Calculated properties

crystal & space group & functional & magnetic moment per formula unit [μB] \\
\hline
rhombohedral Sc$_4$Ti$_3$SnO$_{14}$ & R$\bar{3}$m & DFT-r2SCAN & 0.00 \\